Computed values

Ti4Zr2NbTaAs4 [Amm2]; MACE-MPA-0 (machine-learned potential); unit cell volume: 401.9 Å³; number of formula units Z: 2
NpTl2O4 [I4/mmm]; r2SCAN+U; unit cell volume: 261.5 Å³; number of atoms in the cell: 14; volume per atom: 18.68 Å³
CuBi2KS4 [P2/m]; r²SCAN; unit cell volume: 399.5 Å³; number of formula units Z: 2
Ge2ON2 [P-1]; r²SCAN; unit cell volume: 203.4 Å³; number of formula units Z: 4
NiRu2VSi4 [Pm]; PBEsol; unit cell volume (8 atoms): 104.2 Å³; volume per atom: 13.02 Å³
Ga3RuY3Ge2 [P-62m]; optB88-vdW; unit cell volume: 182.1 Å³; number of formula units Z: 1; volume per atom: 20.23 Å³
NbKSe3 [R3m]; MS2; unit cell volume (hexagonal axes, 15 atoms): 407.9 Å³; volume per atom: 27.19 Å³
LiAgZnSiSe4 [I-4]; LDA; unit cell volume (16 atoms): 358.3 Å³; volume per atom: 22.40 Å³
TiAl2MgN4 [P-3m1]; r²SCAN; unit cell volume (8 atoms): 81.60 Å³
RbCH4 [Pnma]; r2SCAN+rVV10; unit cell volume (Z = 4): 566.2 Å³
α-AlO2H; r²SCAN; unit cell volume: 117.8 Å³; number of atoms in the cell: 16
Al2Sc4As5Se [P1]; MACE-MPA-0 (machine-learned potential); unit cell volume: 241.9 Å³; number of atoms in the cell: 12; volume per atom: 20.16 Å³
Pb3Cu2Ti3 [P-62m]; r²SCAN; unit cell volume (Z = 1): 150.6 Å³
Pt2Au [I4/mmm]; LDA; unit cell volume (6 atoms): 92.02 Å³
Hg6ZrMg [Fm-3m]; PBEsol; unit cell volume: 673.9 Å³; number of atoms in the cell: 32; volume per atom: 21.06 Å³
Tm2O3 [R-3c]; r²SCAN; unit cell volume (hexagonal axes, 30 atoms): 411.3 Å³
Rh2AlB2 [I4/mmm]; LDA; unit cell volume (Z = 2): 107.0 Å³
Sc2S [P-3m1]; r²SCAN; unit cell volume (Z = 1): 62.13 Å³
SnSiO4 [C2/c]; MACE-MPA-0+D3(BJ) (machine-learned potential); unit cell volume: 432.8 Å³; number of formula units Z: 4
BaCu2PAs [I4mm]; PBEsol; unit cell volume: 193.1 Å³; number of atoms in the cell: 10
In3Ni2Sc4Si [Amm2]; r²SCAN; unit cell volume (Z = 4): 760.0 Å³
SnTiBa2Se6 [Fm-3m]; PBEsol; unit cell volume: 1089 Å³; number of formula units Z: 4
W2TaNbSi2 [Fmm2]; MACE-MPA-0 (machine-learned potential); unit cell volume: 361.1 Å³; number of formula units Z: 4; volume per atom: 15.05 Å³
In4Ba [I4/mmm]; PET-MAD-S 1.6 (machine-learned potential); unit cell volume: 300.7 Å³; number of formula units Z: 2